Simulation summary

CsCl (Pm-3m) by LDA → volume of the conventional unit cell 62.81 Å³, number of atoms in the cell 2
ordered In0.5Ga0.5PO4 (C2) by r2SCAN → unit cell volume (24 atoms) 350.9 Å³
MoNbSSe3 (P3m1) by LDA → cell volume V 117.6 Å³, number of formula units Z 1
In2Pt5Ba (I4/mmm) by r2SCAN → cell volume V (Z = 2) 303.7 Å³
ZnCd (Fd-3m) by PBE → unit cell volume 302.6 Å³, number of formula units Z 8
BiPaCl8 (Pnma) by rev-vdW-DF2 → volume of the conventional unit cell 1296 Å³, number of formula units Z 4
Al20V2La (Fd-3m) by PBE → volume of the unit cell (184 atoms) 3110 Å³
Tc2Nb2Sc (R-3m) by r2SCAN → volume of the conventional unit cell (hexagonal axes, Z = 3) 251.1 Å³
Na3CaYS4 (P-43m) by PET-OMat-S (machine-learned potential) → cell volume V (9 atoms) 247.8 Å³, volume per atom 27.53 Å³
Au by r2SCAN → cell volume V (4 atoms) 70.27 Å³, volume per atom 17.57 Å³
AlNbO4 (P2/c) by WC → volume of the unit cell (12 atoms) 121.0 Å³
Sn2Si3 (C2/m) by r2SCAN → unit cell volume (20 atoms) 507.2 Å³